Simulation summary

* orthorhombic Pt3PdFe2 [Fddd]: r2SCAN saturation magnetisation μ_0M_s 1.06 T, spin polarization P at the Fermi energy -37 %
* orthorhombic U3Sr4BaO14 [Cmce]: r2SCAN bulk modulus K 102 GPa
* spinel cadmium aluminum oxide [Fd-3m], at 4 GPa: HSE06 calculated Eg 4.61 eV
* hexagonal IrHoSb [P-62m]: r2SCAN bulk modulus K 135 GPa
* monoclinic AuSrTeO6 [C2]: r2SCAN mean net atomic charge of Sr from Bader analysis 1.72 e, mean net atomic charge of Au from Bader analysis 1.46 e, mean net atomic charge of Te from Bader analysis 3.38 e, mean net atomic charge of O from Bader analysis -1.09 e
* Cu2InGaTe2Se2 [C2]: r2SCAN and r2SCAN+rVV10 optical dielectric constant 11.3, ionic dielectric constant ε_ion 2.44, RI 3.36, birefringence 0.083, R (below Eg) 0.293, electronic contribution to the polarizability 37.8 Å³ per formula unit
* orthorhombic tetraindium tritelluride [Pnnm], electrons: HSE06+SOC largest ratio of power factor to scattering time at 300 K with a thermopower of at least 100 μV/K in magnitude 1.9 ×10¹⁰ W/(m K² s)
* Si0.66Sr0.26B0.08O0.73N0.65 glass: r2SCAN+rVV10 (remark: a learned potential made the glass) average bond distance 2.051 angstrom, formation energy relative to the pure elements -2.148 eV atom⁻¹
* monoclinic Ga2Mg3Sr2 [C2/m]: r2SCAN stiffness matrix element C46 7.8 GPa
* monoclinic MgAg2CaF6 [P2_1/c], holes: r2SCAN+SOC (remark: The holes are so heavy that they may hop rather than move in bands, which the calculation assumes) thermopower S with 1e+18 carriers/cm³ at 300 K 823 μV K⁻¹, thermopower S with 1e+19 carriers/cm³ at 300 K 624 μV K⁻¹, thermopower S with 1e+20 carriers/cm³ at 300 K 426 μV K⁻¹, thermopower S with 1e+21 carriers/cm³ at 300 K 225 μV K⁻¹
* monoclinic AlBiS [C2/m]: r2SCAN+rVV10 DOS at the Fermi level (SOC included) 0.09 per eV per atom
* monoclinic Np2LiK3O6 [C2/m]: r2SCAN shifted to the HSE06 gap RI (long-wavelength limit) 1.84, optical dielectric constant 3.39, index of refraction at 589 nm 1.88, Δn(λ → ∞) 0.119, refractive-index anisotropy at 589 nm 0.149, Abbe number (νd) 24
* tetragonal Sr4Rb3KAs4 [I4mm]: PBEsol bulk modulus K 19 GPa
* tetragonal Ca2SrPN [P4/mmm], holes: r2SCAN+SOC (remark: The undoped crystal's own electrons and holes change the coefficient by 10 μV/K or more up to 10¹⁸ per cm³ at 900 K, and the second set's often at heavier doping and lower temperature too. Those values hang on the gap, and on giving electrons and holes the same relaxation time. r2SCAN usually makes a gap too narrow. HSE06 gives these bands a gap of 1.17 eV) thermopower S with 1e+18 carriers/cm³ at 300 K 368 μV K⁻¹, thermopower S with 1e+19 carriers/cm³ at 300 K 184 μV K⁻¹, thermopower S with 1e+20 carriers/cm³ at 300 K 70 μV K⁻¹, thermopower S with 1e+21 carriers/cm³ at 300 K 34 μV K⁻¹
* WCr2 [P63/mmc]: PBEsol elastic tensor component C33 428.3 GPa, elastic tensor component C44 86.70 GPa, polycrystalline Poisson's ratio ν (Hill average) 0.367, aggregate compressional wave velocity VP 5.758 km/s, speed of sound (shear waves, polycrystal) 2.640 km/s, elastic Debye temperature θD 379.2 K
* orthorhombic SnZnHfMg [Pmmm]: r2SCAN CIELAB lightness L* 78, CIE 1976 a* coordinate 0.00, b* value 0.00, metric chroma C*ab 0.00
* I4/mcm Ta2Ni(211) grown on Fm-3m MgS(100): r2SCAN+rVV10 (remark: this method failed a lab check: work of separation) work of separation 1.58 J/m^2
* hexagonal InFe3Ge2 [P6/mmm]: r2SCAN electric field gradient (EFG) Vzz at iron nuclei -1.99 ×10²¹ V/m², η of the EFG at Fe 0.16, electric field gradient (EFG) Vzz at indium nuclei 38.2 ×10²¹ V/m², η of the EFG at In 0.00, In quadrupolar coupling constant CQ (absolute value) 712 MHz, maximum indium nuclear quadrupole resonance (NQR) frequency 119 MHz
* orthorhombic TaCu3Te2Se2 [Cmm2]: r2SCAN+rVV10 rms displacement of Cu along the a axis at 298 K 0.115 angstrom, rms vibrational amplitude of Cu in the b direction at 298 K 0.120 angstrom, √⟨u_c²⟩ of Cu at 298 K 0.117 angstrom, rms displacement of Ta along the a axis at 298 K 0.079 angstrom, rms vibrational amplitude of Ta in the b direction at 298 K 0.084 angstrom, √⟨u_c²⟩ of Ta at 298 K 0.082 angstrom
* monoclinic Ca3AgC4O12 [C2]: r2SCAN Ag 4d projected DOS at the Fermi level (states/eV per Ag atom) 0.59, Ca 3d projected DOS at the Fermi level (states/eV per Ca atom) 0.011, C 2p projected DOS at the Fermi level (states/eV per C atom) 0.001, O 2p projected DOS at the Fermi level (states/eV per O atom) 0.20
* monoclinic BaHBrCl [Pm], at 2 GPa: PBEsol wavenumber of the lowest-lying optical phonon at the Brillouin zone centre (negative if imaginary) 48.13 cm⁻¹
* orthorhombic Au3La [Pmmn]: r2SCAN DOS at the Fermi level (SOC included) 0.29 per eV per atom
* tetragonal CsI2F [P4/mmm], (210) surface plane: r2SCAN+rVV10 γ_surf 0.17 J/m^2
* GePtO4 [I41md]: SevenNet-l3i5+D3(BJ) (machine-learned potential) wavenumber of the lowest-lying optical phonon at the Brillouin zone centre (negative if imaginary) -28.99 cm⁻¹